Calculated properties

compound & symmetry & method & remark & result \\
\hline
cadmium rhodium fluoride (CdRhF$_{6}$) & R$\bar{3}$ & r2SCAN & without LO-TO splitting & highest zone-center phonon frequency 605 cm⁻¹ \\
Pt$_{2}$AgGa intermetallic & P4/mmm & r2SCAN & - & states at Fermi level with spin-orbit coupling 0.22 per eV per atom \\